{"compound": "orthorhombic As4Se3", "space_group": "Pnma, #62", "system": "Ga on the As site (GaAs)", "method": "r2SCAN+rVV10, against HSE06's band edges", "acceptor level position above Ev [eV]": 1.38, "deepest defect transition level, from the nearer of the VBM and CBM [eV]": 0.66}
{"compound": "orthorhombic Al2SnO5", "space_group": "Cmcm, #63", "system": "F interstitial (F_i)", "method": "r2SCAN, against HSE06's band edges", "acceptor level position above Ev [eV]": 1.84, "deepest defect transition level, from the nearer of the VBM and CBM [eV]": 1.84}
{"compound": "orthorhombic Mg2CdSeS2", "space_group": "Cmc21, #36", "system": "Li on the Cd site (LiCd)", "method": "r2SCAN+rVV10, against HSE06's band edges", "acceptor level position above Ev [eV]": 1.13, "deepest defect transition level, from the nearer of the VBM and CBM [eV]": 1.13}
{"compound": "orthorhombic Hf(CN2)2", "space_group": "Pbcn, #60", "system": "Y on the Hf site (YHf)", "method": "r2SCAN, against HSE06's band edges", "acceptor level position above Ev [eV]": 0.68, "deepest defect transition level, from the nearer of the VBM and CBM [eV]": 0.68, "photon energy ħω_max at the maximum of the defect emission band [eV]": 2.48, "defect capture barrier Eb (classical) [eV]": 2.23}